When hexagonal Lu1 Te1 (P63/mmc) is calculated with PW91, the cell volume (Z = 2) is 110.3 Å³ and the volume per atom is 27.59 Å³. When triclinic Bi1 Ge3 Te6 (P-1) is calculated with r2SCAN+rVV10, the cell volume (20 atoms) is 655.4 Å³ and the volume per atom is 32.77 Å³. We ran PET-OMat-S (machine-learned potential) on orthorhombic Ba2 Ga1 Zn1 (Imm2) and found that its cell volume is 260.5 Å³ and its number of atoms in the cell is 8. When Ti7PdSi8 (Pm) is calculated with MACE-MPA-0 (machine-learned potential), the cell volume is 235.9 Å³, the number of atoms in the cell is 16 and the volume per atom is 14.74 Å³. We ran DFT-r2SCAN on rhombohedral Mg3 Se1 Sn1 Te3 (R3m) and found that its cell volume (hexagonal axes) is 637.4 Å³ and its number of formula units Z is 3. We ran DFT-PBEsol on Sr2HfSnO6 (Pmna) and found that its cell volume (Z = 2) is 267.4 Å³. We ran DFT-r2SCAN on tetragonal In6 Pd4 Y1 (I-42m) and found that its cell volume is 480.7 Å³ and its number of atoms in the cell is 22. We ran Tersoff (force field) on rhombohedral Ge1 Si1 (R3m) and found that its cell volume (hexagonal axes) is 510.6 Å³, its number of formula units Z is 12 and its volume per atom is 21.28 Å³. We ran DFT-r2SCAN on trigonal Au2 Hf1 Sc2 (P-3m1) and found that its cell volume (5 atoms) is 110.0 Å³ and its volume per atom is 21.99 Å³. We ran rev-vdW-DF2 on monoclinic Ge3 Pb1 Se6 (Pm) and found that its cell volume is 238.3 Å³, its number of formula units Z is 1 and its volume per atom is 23.83 Å³. We ran DFT-r2SCAN on Pt2Au2IrO5 (Pmn21) and found that its cell volume is 500.8 Å³, its number of atoms in the cell is 40 and its volume per atom is 12.52 Å³. We ran PET-MAD-S 1.6 (machine-learned potential) on TaNb2MoAs4 (P1) and found that its cell volume is 137.3 Å³ and its number of formula units Z is 1. When Cu2InAlO4 (P-3m1) is calculated with DFT-PBEsol, the cell volume (8 atoms) is 93.50 Å³. When tetragonal O2 Ti1 (P42/nmc) is calculated with PET-OMat-S+D3(BJ) (machine-learned potential), the cell volume is 59.13 Å³, the number of atoms in the cell is 6 and the volume per atom is 9.856 Å³. When tetragonal Bi1 Cs2 I6 Na1 (I4/mmm) is calculated with PET-OMat-S (machine-learned potential), the cell volume is 983.2 Å³ and the number of atoms in the cell is 20. When Cu3Au-type NbIr3 is calculated with rVV10, the cell volume is 61.67 Å³ and the number of formula units Z is 1.